Computed values

Calculations on the (110) surface of Mg2ZnSeS2 (space group Cmc21) (ending in MgZnSeS over Mg2S2, from the bulk band edges) with HSE06 yield a surface electron affinity of 3.17 eV.
With HSE06, we obtain for the (001) surface of Ba2Si (space group Pnma) (ending in Ba over Si, from the bulk band edges) a surface electron affinity of 1.63 eV.